DFT results

Task: estimate the PBEsol result for LuTlSe2 in R-3m.
Answer: unit-cell volume (hexagonal axes) 321.9 Å³ and number of atoms in the cell 12

Task: estimate the r2SCAN result for LaNiPH2 in P63/mmc.
Answer: volume of the unit cell (Z = 2) 123.6 Å³

Task: estimate the r2SCAN result for Hf5AlPb2 in I4/mcm.
Answer: volume of the conventional unit cell 688.6 Å³ and number of atoms in the cell 32

Q: What does BEEF-vdW give for MgSc$_{2}$Hf in Cmmm, no. 65?
A: The unit cell volume (Z = 2) is 186.7 Å³.